[r2SCAN+D4] As2TeSe2 (R3m): calculated density = 5.81 g/cm3, energy above the convex hull of competing phases = 27 meV per atom
[r2SCAN] Ag6 F12 V1 (No. 148): ⟨q_Bader⟩(Ag) = 0.94 e, ⟨q_Bader⟩(V) = 2.49 e, ⟨q_Bader⟩(F) = -0.68 e
[r2SCAN] Al1 B1 Ta1 (No. 63): total magnetic moment per atom = 0.00 μ_B/atom
[r2SCAN+rVV10] As1 La6 Sb3 Se2 (No. 12): La 5d projected DOS at the Fermi level (states/eV per La atom) = 0.52, La 4f projected DOS at the Fermi level (states/eV per La atom) = 0.084, Sb 5s projected DOS at the Fermi level (states/eV per Sb atom) = 0.001, Sb 5p projected DOS at the Fermi level (states/eV per Sb atom) = 0.087, As 4s projected DOS at the Fermi level (states/eV per As atom) = 0.002, As 4p projected DOS at the Fermi level (states/eV per As atom) = 0.068
[r2SCAN+rVV10] In2GeSe (I-42d): relative area of the {001} form in the equilibrium morphology = 1 %
[r2SCAN+rVV10] Cs1 H1 Te1 (No. 38): electron effective mass m* = 0.27 m_e
[r2SCAN] B2 Rh5 Zn1 (No. 71): unscreened plasma frequency = 5.01 eV, v_F,rms = 4.17 ×10⁵ m/s, figure of merit ρ_0λ = 8.69 ×10⁻¹⁶ Ω m², lowest Drude plasma frequency = 3.78 eV, largest principal value of ω_p = 6.18 eV, ρλ product along the best axis = 5.68 ×10⁻¹⁶ Ω m²
[r2SCAN] C14 ZrAl2 (P63/mmc): electric field gradient V_zz at Zr = -1.26 ×10²¹ V/m², EFG asymmetry parameter η at the Zr site = 0.00, absolute value of eQV_zz/h at the zirconium nucleus = 5.35 MHz, position of the highest-frequency peak in the zirconium NQR spectrum = 1.60 MHz